DFT results

DFT-r2SCAN predicts that RbKHgSe in I-4m2 has a cell volume (Z = 2) of 267.0 Å³ and a volume per atom of 33.38 Å³. DFT-r2SCAN predicts that NaTbS2 in R-3m has a cell volume (hexagonal axes) of 274.0 Å³, a number of atoms in the cell of 12 and a volume per atom of 22.83 Å³.